Simulation summary

We ran DFT (r2SCAN) on triclinic HoMoO4Br (space group P-1) and found that its DOS effective mass m_d* of the conduction band is 1.8 m_e, its effective conduction band density of states (300 K) is 6.1e+19 cm^-3, its gap to the next-higher conduction band is 0.13 eV, its hole effective mass is 1.2 m_e, its hole density-of-states effective mass is 5.7 m_e and its hole effective density of states (Nv) at room temperature is 3.5e+20 cm^-3.
We ran MACE-MPA-0 (machine-learned potential) on tetragonal Ba3Bi2O7 (space group I4/mmm) and found that its elastic constant C44 is 39.71 GPa, its Poisson's ratio (Voigt–Reuss–Hill average) is 0.287, its aggregate compressional wave velocity V_P is 4.713 km s⁻¹, its aggregate shear-wave velocity V_S is 2.576 km s⁻¹ and its Debye temperature from elastic wave velocities is 324.0 K.
When orthorhombic Ca2Cu5Zn5 (space group Pmmm) is calculated with DFT (r2SCAN), the ε_2^inter(0.5 eV) is 84, the ε_2^inter(0.75 eV) is 46, the ε_2^inter(1 eV) is 25, the ε_2^inter(1.25 eV) is 15, the ε_2^inter(1.5 eV) is 11 and the ε_2^inter(2 eV) is 5.6.
When trigonal TaSnPtS6 (space group P3m1) is calculated with hybrid DFT (HSE06) (remark: doubtful: it includes the strain energy of another functional's geometry), the formation energy per atom is -0.6 eV/atom.
We ran DFT (r2SCAN) on triclinic KHC4O4Cl2 (space group P1) and found that its powder d_eff is 0.31 pm/V, its largest second-harmonic generation d coefficient for all-parallel polarisations is 0.60 pm/V and its Miller's ratio is 0.067 pm/V.
We ran DFT (r2SCAN) on B2 ScCo(111) surface (terminated by Sc over Co) and found that its E_vac − E_F is 2.9 eV.
We ran DFT (r2SCAN) on tetragonal Co5Si (space group P4/mmm) and found that its reflection dip wavelength λ_dip is 440 nm and its reflectivity at the dip is 52 %.
We ran DFT (r2SCAN) on interstitial C in amorphous Zr2Al2O7 (mean over sites, Fermi level at the valence band's top, against graphite) (remark: the same calculation in HSE06 failed its lab check; a learned potential made the glass) and found that its defect formation energy E_f in the +4 charge state is -4.33 eV, its defect formation energy E_f in the +3 charge state is -1.64 eV, its defect formation energy E_f in the +2 charge state is -0.57 eV, its defect formation energy E_f in the +1 charge state is 2.06 eV, its defect formation energy E_f in the 0 charge state is 4.62 eV and its defect formation energy E_f in the -1 charge state is 7.33 eV.
We ran hybrid DFT (HSE06) on tetragonal CrZn3 (space group I4/mmm) (AFM, alternating (100) planes) (remark: doubtful: it includes the strain energy of another functional's geometry) and found that its energy relative to the FM-initialized state is 83.76 meV per Cr atom.
When trigonal ScInPbCl6 (space group P312) (same cell size and shape as ScInPbBr6) is calculated with DFT (r2SCAN), the wavenumber of the lowest-lying optical phonon at the Brillouin zone centre (negative if imaginary) is -29.45 cm-1.
When triclinic LaB2O4Cl(010) surface (space group P-1) (terminated by Cl over La, O and O, from the bulk band edges) is calculated with DFT (r2SCAN), the surface EA is 2.8 eV.
When rhombohedral Fe4CoGe2 (space group R-3m) is calculated with MACE-MPA-0 (machine-learned potential), the Voigt–Reuss–Hill shear modulus is 63.24 GPa, the Hill Young's modulus E_H is 165.9 GPa, the elastic constant C11 is 271.9 GPa, the elastic constant C12 is 133.9 GPa, the elastic constant C13 is 71.27 GPa and the elastic constant C33 is 239.8 GPa.